Computed values

Formula & Symmetry & System & Functional & Result & observed \\
\hline
Ti2AlC MAX phase & P63/mmc & -1% biaxial strain in the (0001) plane & PBEsol & DOS within ~0.2 eV of E$_{F}$ 0.348 states/eV per atom; total energy per atom referenced to zero strain 3.120 meV per atom; average in-plane stress (σ$_{xx}$ + σ$_{yy}$)/2 (tensile > 0) -3.700 GPa & - \\
F$_{6}$KLiSi & Cmc2$_{1}$ & - & r²SCAN & heat of formation -3.4 eV/atom & - \\
B$_{2}$O$_{5}$Th & P2$_{1}$/m & - & HSE06 & calculated min. direct gap 6.61 eV & - \\
O$_{5}$TaV(010) slab & P2$_{1}$/m & slab thickness = 7.5 Å & PBE & γ$_{surf}$ 0.5 J m⁻² & - \\
AgTi$_{2}$(110) slab & I4/mmm & slab thickness = 12.1 Å & LDA & E$_{vac}$ − E$_{F}$ 4.1 eV & - \\
AsRhSc & Pnma & - & r²SCAN & heat of formation -1.2 eV/atom & - \\
Cr$_{2}$CuO$_{12}$S$_{2}$ & P2$_{1}$/c & - & r²SCAN & cell volume per atom 11 Å3/atom & - \\
CsCl-type thallium bromide & - & - & PBE & heat of formation -0.8 eV/atom & formation enthalpy = -173 kJ/mol (CsCl type) \\
MoRuZn & I4mm & - & r²SCAN & net magnetic moment μ 0.0 Bohr magnetons per atom & - \\
Mg7Pd & C2/m & - & r²SCAN & heat of formation -0.2 eV/atom & - \\
Y4P2Te3 & P-43m & - & PBE & cell volume per atom 37 Å3/atom & - \\
FeVO3 & R-3 & - & r2SCAN+U+rVV10 & mass per unit volume 5.11 g/cm3; energy above the lowest-energy combination of other phases -5 meV per atom & - \\
Cu$_{3}$K$_{3}$S$_{8}$Ta$_{2}$ & C2/c & - & HSE06 & calculated band-gap energy 3.2 eV & - \\
Mg2RhH6 & I4/m & - & r²SCAN & net magnetic moment μ 0.0 Bohr magnetons per atom & - \\
Cs$_{2}$Fe$_{2}$O$_{3}$Se & R32 & transition: Néel & PBE+U linear response & Curie-Weiss temperature from linear response -1419 K; spin-wave bandwidth (linear response) 165 meV; spin-wave velocity v$_{sw}$ from linear-response theory 57.4 km/s & - \\
zinc-blende aluminum arsenide & F-43m & - & HSE06@PBE & calculated lowest direct bandgap 2.781 eV & smallest direct gap = 3.13 eV \\